Sc2AgIn (P4/mmm) | DFT-r2SCAN | volume 21.2 Å³/atom
lithium vanadium chloride LiVCl$_{3}$ (C2/m) | DFT-HSE06 | calculated least direct gap 4.45 eV
Ca2La2Sb2N (I4/mmm) | r²SCAN+rVV10 | elastic constant (C11) 123 GPa | elastic constant (C12) 34.6 GPa | elastic constant (C13) 32.0 GPa | elastic constant (C33) 135 GPa | elastic constant (C44) 25.2 GPa | elastic constant (C66) 59.1 GPa
Mg4SnGe (P4/mmm) | PET-OMAD-S (machine-learned potential) | transverse speed of sound in a polycrystal 2.882 km/s | elastic Debye temperature 332.3 K
potassium indium aluminum telluride KInAl$_{2}$Te$_{4}$ (I422) | DFT-HSE06 | formation energy -0.70 eV/atom
Ni-Rh-Zn compound Ni$_{6}$RhZn (Fmmm) | DFT-r2SCAN | formation energy -0.05 eV/atom
Hf$_{3}$GeO$_{8}$ (I$\bar{4}$2m) | DFT-r2SCAN | calculated band gap 5.22 eV
polar orthorhombic hafnium oxide, $\mathrm{Va_{Hf}}$ migration, 4- charge state | RPA+ on HSE06's orbitals (remark: not checked against measurements) | migration barrier (one hop, over the shortest distance, 3.41 Å) 3.00 eV